{"compound": "Ti₆CN₅", "space_group": "#187", "method": "r²SCAN", "volume of the conventional unit cell (Z = 1) [Å³]": 119.1}
{"compound": "TlLaSe₂", "space_group": "#194", "method": "r2SCAN+rVV10", "volume of the conventional unit cell [Å³]": 254.0, "number of atoms in the cell": 8}